First-principles data

When ordered Sr₀.₅Ca₀.₅F₂ in P4/mmm, #123 is calculated with r2SCAN meta-GGA, the rms vibrational amplitude of strontium along a single axis at T = 298 K is 0.079 angstrom, the rms vibrational amplitude of calcium along a single axis at T = 298 K is 0.084 angstrom and the rms vibrational amplitude of fluorine along a single axis at T = 298 K is 0.099 angstrom.
When PdCoTeO₆ in P3̄1c, #163 is calculated with r2SCAN+U, the rms vibrational amplitude of cobalt along a single axis at T = 298 K is 0.073 angstrom, the rms vibrational amplitude of palladium along a single axis at T = 298 K is 0.054 angstrom, the rms vibrational amplitude of tellurium along a single axis at T = 298 K is 0.055 angstrom and the rms vibrational amplitude of oxygen along a single axis at T = 298 K is 0.074 angstrom.